LiSiS2 (P2/m) | r²SCAN | mean Bader basin volume (Li) 3.8 Å³ | mean Bader basin volume (Si) 9.0 Å³ | mean Bader basin volume (S) 31.1 Å³
Ba2MnTe2F2 (P-4m2, tetragonal) | r²SCAN+rVV10 | mean Bader basin volume (Ba) 25.4 Å³ | mean Bader basin volume (Mn) 16.6 Å³ | mean Bader basin volume (Te) 45.7 Å³ | mean Bader basin volume (F) 15.0 Å³
SrInAl (Pnma, orthorhombic) | r²SCAN | mean Bader basin volume (Sr) 21.0 Å³ | mean Bader basin volume (In) 36.0 Å³ | mean Bader basin volume (Al) 25.0 Å³
Mg6PdSn2 (P-62m, hexagonal) | r²SCAN | mean Bader basin volume (Mg) 7.7 Å³ | mean Bader basin volume (Pd) 48.5 Å³ | mean Bader basin volume (Sn) 48.6 Å³